DFT results

Q: What does r2SCAN + SOC give for trigonal AgAsSeO6 in P312 (remark: The undoped crystal's own electrons and holes change the coefficient by 10 μV/K or more up to 10¹⁸ per cm³ at 600 K and up to 10¹⁹ at 900 K, and the second set's often at heavier doping and lower temperature too. Those values, of which some even have their sign reversed, hang on the gap, and on giving electrons and holes the same relaxation time. r2SCAN usually makes a gap too narrow. HSE06 gives these bands a gap of 1.97 eV)?
A: The S_undoped(600 K) with DOS scattering is -568 μV K⁻¹ and the S_undoped(900 K) with DOS scattering is -370 μV K⁻¹.

Q: What does r2SCAN + SOC give for hexagonal LaMg3As3 in P63/mmc (remark: The undoped crystal's own electrons and holes change the coefficient by 10 μV/K or more up to 10¹⁸ per cm³ at 900 K, and the second set's often at heavier doping and lower temperature too. Those values hang on the gap, and on giving electrons and holes the same relaxation time. r2SCAN usually makes a gap too narrow. HSE06 gives these bands a gap of 1.20 eV)?
A: The S_undoped(600 K) with DOS scattering is -446 μV K⁻¹ and the S_undoped(900 K) with DOS scattering is -402 μV K⁻¹.